Calculated properties

Calculations on Ta5VRhNi (space group #1) (P1 ordered phase, 58% dissimilar pairs) with PET-OMat-S (machine-learned potential) yield a formation energy of -0.18 eV atom⁻¹. Calculations on Li6MoN4 (space group P42/nmc) with DFT (r2SCAN) yield a formation energy of -0.86 eV atom⁻¹. Calculations on Sc2Mg3Ag2Au (space group #115) with DFT (r2SCAN) yield a formation energy of -0.34 eV atom⁻¹. Calculations on CaPd4Si4 (space group #137) with DFT (r2SCAN) yield a formation energy of -0.59 eV atom⁻¹. Calculations on Ga4InSb5 (space group #44) with DFT (LDA) yield a formation energy of -0.10 eV atom⁻¹. Calculations on Al3Ge (space group #225) with DFT (PBEsol) yield a formation energy of 0.14 eV atom⁻¹. With vdW-DF3-opt2, we obtain for MgO a formation energy of -2.93 eV atom⁻¹. When MgO (Fm-3m) is measured, the formation enthalpy is -601.5 kJ/mol, or -3.117 eV/atom (298.15 K). With PBE+D3, we obtain for Tl-2212 (Tl2Ba2CaCu2O8) a formation energy of -1.57 eV atom⁻¹. Calculations on ScInS2 (space group #166) with TM yield a formation energy of -1.38 eV atom⁻¹. Calculations on K2SnNb3O8F (space group Cm) with DFT (r2SCAN) yield a formation energy of -2.58 eV atom⁻¹. Calculations on Na5AuCl4 (space group #12) with r²SCAN-L (remark: doubtful: it includes the strain energy of another functional's geometry) yield a formation energy of -1.65 eV atom⁻¹. With hybrid DFT (HSE06), we obtain for CeCuHf2N4 (space group Cmcm) (remark: doubtful: it includes the strain energy of another functional's geometry) a formation energy of -1.44 eV atom⁻¹.